Ba1 Cd1 O2 in No. 122 by DFT-PBE -> total magnetic moment per formula unit 0.00 μB